Within DFT-r2SCAN, Ti2MnRh9 (P4/mmm) is found to have a D(EF) of 0.89 per eV per atom.
Within DFT-r2SCAN, NiPtZnIn (F-43m) is found to have a D(EF) of 0.46 per eV per atom.
Within DFT-r2SCAN, CsTaNiS3 (P21/m) is found to have a D(EF) of 0.081 per eV per atom.
Ba2RhPd3Sn4 (P-4m2) was studied in DFT-r2SCAN, where its D(EF) equals 0.57 per eV per atom.
SrNiRuGa2 (I-4m2) was studied in DFT-r2SCAN, where its D(EF) equals 0.29 per eV per atom.
SrYPt4Si4 (P4mm) was studied in DFT-r2SCAN, where its D(EF) equals 0.41 per eV per atom.
TiAl3C3 (P63/mmc) was studied in DFT-r2SCAN, where its D(EF) equals 0.20 per eV per atom.
Within DFT-r2SCAN, Ti2FeIr9 (P4/mmm) is found to have a D(EF) of 0.72 per eV per atom.